Task: estimate the SevenNet-0 (machine-learned potential) result for MoGd2O2 (I4/mmm).
Answer: unit cell volume (10 atoms) 203.8 Å³ and volume per atom 20.38 Å³